Computed values

compound & symmetry & functional & remark & highest optical phonon frequency at Γ [cm⁻¹] \\
\hline
WMn2B4 & Immm & r2SCAN & without LO-TO splitting & 816 \\
CrPt4 & I4/m, #87 & PBEsol & not the ground state; without LO-TO splitting & 194 \\
VTiSiC3 & P3m1, #156 & PBEsol & without LO-TO splitting & 781 \\
Ni2Co3Pd & P-6m2, #187 & PET-OMat-S (machine-learned potential) & without LO-TO splitting & 282 \\